Computed values

r2SCAN+rVV10 predicts that PdS$_3$Sn (space group C2/m) has a band centre from the valence band top (filled shells, S 3p) of -2.88 eV. DFT-r2SCAN predicts that Al$_6$Si$_5$ (space group R-3c) (lattice parameters set to Al$_6$Ge$_5$ values) has an elastic Debye temperature of 565.3 K. r2SCAN+rVV10 gives niobium arsenide (101) on palladium diselenide (001) (remark: this method failed a lab check: work of separation) a work of separation of 1.65 J/m². DFT-r2SCAN predicts that AsO$_7$P$_2$ (space group P1) has a formation energy of -1.91 eV per atom. r2SCAN+rVV10 predicts that Al$_4$AsP$_3$ (space group P6$_3$mc) has a formation energy of -0.69 eV per atom. HSE06 with spin–orbit coupling gives electrons in the conduction band of AlF$_6$InZn (space group Imma) a highest power factor over relaxation time (300 K) of 9.7 ×10¹⁰ W/(m K² s), a highest power factor over relaxation time (600 K) of 22 ×10¹⁰ W/(m K² s) and a highest power factor over relaxation time (900 K) of 26 ×10¹⁰ W/(m K² s). r2SCAN+rVV10 predicts that Y8IrGe3Te4 (space group R-3m) has a colour CIELAB (L*) of 66, a colour CIELAB (a*) of 5, a colour CIELAB (b*) of -4 and a colour CIELAB (C*) of 7. DFT-r2SCAN gives CrPd$_{14}$Te (space group P4/mmm) a field gradient Vzz (Cr) of 1.33 ×10²¹ V/m², a field gradient's asymmetry (Cr) of 0.00, a quadrupole coupling size (Cr) of 4.81 MHz, a highest NQR line (Cr) of 2.40 MHz, a field gradient Vzz (Te) of -4.25 ×10²¹ V/m² and a field gradient's asymmetry (Te) of 0.00. DFT-r2SCAN predicts that Sr2Pd4GaSb3 (space group P-4m2) has a formation energy of -0.83 eV per atom. DFT-HSE06 predicts that CoFe$_2$NZn (space group P4/mmm) has a theoretical band gap of 0.00 eV. r2SCAN shifted to the HSE06 gap predicts that Ba2Cu3MgF14 (space group P-1) has a refractive index at long wavelengths of 1.87, an electronic permittivity of 3.49, a refractive index at 589 nm of 1.45, a birefringence at long wavelengths of 0.354, a birefringence at 589 nm of 1.772 and an onset of direct absorption at 1 per μm of 1.95 eV. r2SCAN with spin–orbit coupling predicts that Mg3MnSe4 (space group P-43m) has a magnetic anisotropy constant of 0.020 MJ/m³ and a magnetic anisotropy energy of 0.026 meV per magnetic atom. DFT-r2SCAN gives Y4CoGe8 (space group Pmm2) a states at the Fermi level of 0.37 per eV per atom. DFT-r2SCAN predicts that the 189Os Mössbauer spectrum of Gd$_3$O$_7$Os (space group Amm2) has an isomer shift against a source of ¹⁸⁹Ir (Os) of -0.14 mm/s. r2SCAN with spin–orbit coupling gives electrons in Tl2Au2P2Se6 (space group C2/m) (remark: The undoped crystal's own electrons and holes change the coefficient by 10 μV/K or more up to 10¹⁸ per cm³ at 900 K, and the second set's often at heavier doping and lower temperature too. Those values hang on the gap, and on giving electrons and holes the same relaxation time. r2SCAN usually makes a gap too narrow. HSE06 gives these bands a gap of 1.55 eV) a Seebeck coefficient at 300 K (doping 1e+18 per cm³) of -414 μV/K, a Seebeck coefficient at 300 K (doping 1e+19 per cm³) of -226 μV/K, a Seebeck coefficient at 300 K (doping 1e+20 per cm³) of -101 μV/K and a Seebeck coefficient at 300 K (doping 1e+21 per cm³) of -28 μV/K. HSE06 with spin–orbit coupling gives CHf$_2$Tl (space group P6$_3$/mmc) a undoped Seebeck coefficient (300 K) of 1 μV/K.